| crystal | space group | case | functional | avg. surface energy γs [J/m^2] | average isotropic surface stress (positive = tensile) [N/m] |
|---|---|---|---|---|---|
| HfZrN (10-10) surface | P3m1 | top layer half a plane of Zr, then N and, on the other side, top layer half a plane of Zr, then Hf | DFT (r2SCAN) | 2.34 | 1.5 |
| NiCu3 (100) surface | Pm-3m | top layer NiCu, then 2 Cu and, on the other side, top layer 2 Cu, then NiCu | DFT (r2SCAN) | 1.99 | 2.1 |
| D022 HfGa3 (101) surface | I4/mmm | top layer Ga, then Ga and Hf and, on the other side, top layer Ga, then Hf | DFT (r2SCAN) | 1.48 | 1.8 |
| Y2Co2In (010) surface | Cmmm | top layer Y, then Co and, on the other side, top layer In, then Y | DFT (r2SCAN) | 1.14 | 0.7 |
| YRh5 (10-11) surface | P6/mmm | top layer Rh, then Rh and Rh and, on the other side, top layer YRh2, then Rh | DFT (r2SCAN) | 1.98 | 2.3 |
| Hf2Ru3Sb2 (01-15) surface | R3m | top layer Hf, then Ru and Sb and, on the other side, top layer Sb, then Ru and Hf | DFT (r2SCAN) | 1.92 | 1.7 |
| β-V3S (100) surface | - | top layer V, then V2S and, on the other side, top layer 2 V, then V2S2 | DFT (r2SCAN) | 2.34 | 1.3 |
| HoNi2B2C (101) surface | I4/mmm | top layer Ni, then B and, on the other side, top layer Ho, then Ni | DFT (r2SCAN) | 2.44 | 0.9 |
| Ga2SbAs (101) surface | I-42d | top layer Sb, then Ga and, on the other side, top layer Ga, then As | r²SCAN+rVV10 | 1.07 | 1.4 |
| Nb2Be17 (0001) surface | R-3m | top layer Be, then 3 Be and, on the other side, top layer Nb2Be6, then Be | DFT (r2SCAN) | 2.58 | 1.2 |
| MgAl2Si2 (10-10) surface | P-3m1 | top layer Mg, then AlSi and, on the other side, top layer AlSi, then AlSi | DFT (r2SCAN) | 1.08 | 0.8 |
| Y3ZnAl2 (001) surface | P4/mmm | top layer Zn, then Y and, on the other side, top layer Y, then Al, Y and Al | DFT (r2SCAN) | 1.45 | 1.1 |
| VGa (001) surface | P4/mmm | top layer Ga, then V and, on the other side, top layer V, then Ga | DFT (r2SCAN) | 2.28 | 1.7 |
| L12 HfIr3 (100) surface | - | top layer HfIr, then 2 Ir and, on the other side, top layer 2 Ir, then HfIr | DFT (r2SCAN) | 3.19 | 2.9 |
| YPd2GeSi (101) surface | I4mm | top layer Y, then Pd and, on the other side, top layer Pd, then Si | DFT (r2SCAN) | 1.51 | 0.6 |
| PtSi3P2 (102) surface | P1 | top layer Si, then 2 Si, Si and Si and, on the other side, top layer SiP3, then P | DFT (r2SCAN) | 1.33 | 0.3 |